DFT results

* hexagonal Eu3H (P63/mcm), (11-21) surface: r2SCAN electron work function 2.82 eV
* MgIrCu2 (P4/mmm): PBEsol wavenumber of the lowest-lying optical phonon at the Brillouin zone centre (negative if imaginary) 160.2 1/cm, e-ph resistivity at room temperature (I ∥ ab) 8.143 μΩ-cm, ρc (phonon-limited, 300 K) 9.957 μΩ-cm, electron-phonon coupling constant λ 0.294, electron mean free path λ (300 K) 10.67 nm
* Nb4CoIr3 (I4/mmm): HSE12s compression modulus 265 GPa
* orthorhombic Nb6Mn5Ru (Immm): r2SCAN 400–700 nm absorption cross section per volume of a sphere in water in the small-particle limit 7.1 μm²/μm³, 700–1350 nm absorption cross section per volume of a sphere in water in the small-particle limit 2.5 μm²/μm³
* tetragonal Sc4Mg3Rh (P4/mmm): r2SCAN first-neighbor distance r(Sc–Rh) 2.80 Å, first-neighbor distance r(Sc–Mg) 3.12 Å
* NbSe2Br2 (P-1), holes: HSE06 + spin-orbit coupling S at carrier concentration 1e+18 cm⁻³ and T = 900 K 735 μV K⁻¹, S at carrier concentration 1e+19 cm⁻³ and T = 900 K 537 μV K⁻¹, S at carrier concentration 1e+20 cm⁻³ and T = 900 K 338 μV K⁻¹, S at carrier concentration 1e+21 cm⁻³ and T = 900 K 139 μV K⁻¹
* fluorite-type BaCl2: HSE06 computed bandgap 6.91 eV
* cubic CaPt4Au (F-43m), (100) surface, Au termination above 2 Pt: r2SCAN electron work function 5.16 eV